NiRhTeO6 [P4_2nm, No. 102]
functional: r2SCAN+U
total spin moment per formula unit: 3.00 μB

Sr2RuAlO6 [Fm-3m, No. 225]
functional: hybrid DFT (HSE06)
remark: not the ground state
total spin moment per formula unit: 3.0 μB

BeZnSi2P4 [I-4, No. 82]
functional: DFT (r2SCAN)
total spin moment per formula unit: 0.00 μB

potassium ferrate(VI) (K2FeO4) [Pnma, No. 62]
functional: r2SCAN+U
remark: the magnetic order is undecided
total spin moment per formula unit: 0.00 μB